Simulation summary

Ba$_2$Pt$_9$Ga$_{16}$ intermetallic (Immm) by r²SCAN -> N_5d(E$_F$) of Ba in states/(eV·Ba atom) 0.44, N_5d(E$_F$) of Pt in states/(eV·Pt atom) 0.22, N_4s(E$_F$) of Ga in states/(eV·Ga atom) 0.053, N_4p(E$_F$) of Ga in states/(eV·Ga atom) 0.33